DFT results

1. C₆Hf₅Ti [C2/m]: r2SCAN total magnetic moment 0.00 μB per formula unit
2. Hg₂Se₃TeZn₂ [C2]: r²SCAN+rVV10 total magnetic moment 0.00 μB per formula unit
3. CuKTe [P6₃/mmc]: PBE total magnetic moment 0.00 μB per formula unit
4. CaNi2Al4Si3 [P-3m1]: r2SCAN total magnetic moment 0.00 μB per formula unit
5. HfMoAl [Amm2]: r2SCAN total magnetic moment 0.00 μB per formula unit
6. AlAs₃CdSi [I4̄2d]: HSEsol total magnetic moment 0.00 μB per formula unit
7. CrPd₆Ru [P4/mmm]: PBEsol (remark: doubtful; another spin order may be lower) total magnetic moment 5.31 μB per formula unit
8. Al₅Au₂Mg₃ [I4/mmm]: r2SCAN total magnetic moment 0.00 μB per formula unit
9. K₃Mn₂Se₆U [C2/m]: r²SCAN+rVV10 total magnetic moment 11.00 μB per formula unit
10. Pt₃SSe₉V₂ [P3m1]: LAK (remark: another spin order may be lower) total magnetic moment 2.45 μB per formula unit
11. Mg2Si2As3P [C2]: HSE06 total magnetic moment 0.00 μB per formula unit
12. AgCu₂O₄V [C2/c]: r2SCAN total magnetic moment 0.00 μB per formula unit
13. Co2Ni2Cu [R-3m]: LDA (remark: another spin order may be lower) total magnetic moment 4.24 μB per formula unit
14. Pd5Zn2P [Pbam]: r2SCAN total magnetic moment 0.00 μB per formula unit
15. Ag₂F₇MgV [Imma]: PBE+U total magnetic moment 0.00 μB per formula unit
16. GdI₆Ir [C2]: r²SCAN+rVV10 total magnetic moment 7.00 μB per formula unit
17. Cr₂CuNiO₈ [C2/m]: r²SCAN+U total magnetic moment 0.00 μB per formula unit
18. C₂MgN₄Zn [I2₁2₁2₁]: r2SCAN total magnetic moment 0.00 μB per formula unit
19. BrNNaTi [R3m]: AM05 (remark: another spin order may be lower) total magnetic moment 0.97 μB per formula unit
20. O₉S₂Zn₃ [C2/c]: r²SCAN+rVV10 total magnetic moment 0.00 μB per formula unit
21. SrMgSiSe4 [Ama2]: PBE total magnetic moment 0.00 μB per formula unit
22. AsS [Pbcn]: r²SCAN+rVV10 total magnetic moment 0.00 μB per formula unit
23. Cl₄FK₂V [P4/mmm]: HSE06 (remark: other calculations of this phase find no net moment) total magnetic moment 2.0 μB per formula unit
24. Al₂Ga₃KP₆Sn [P3m1]: HSE06 total magnetic moment 0.00 μB per formula unit
25. BaCu₂Ga [R3̄m]: PBE total magnetic moment 0.00 μB per formula unit
26. Nb₄PdSiSn₂ [I4/mcm]: r2SCAN total magnetic moment 0.00 μB per formula unit
27. FK₂S₂V [P2/m]: r2SCAN total magnetic moment 0.00 μB per formula unit
28. Mg₂SSe [R3̄m]: r²SCAN+rVV10 total magnetic moment 0.00 μB per formula unit
29. NiO₅Sr₄ [Immm]: r²SCAN+U total magnetic moment 0.00 μB per formula unit
30. WNi4 [R-3m]: PBEsol (remark: another spin order may be lower) total magnetic moment 1.67 μB per formula unit
31. Cl₇Li₃Sr₂ [C2/m]: PBEsol total magnetic moment 0.00 μB per formula unit
32. Ni₃S [C2]: r2SCAN total magnetic moment 0.3 μB per formula unit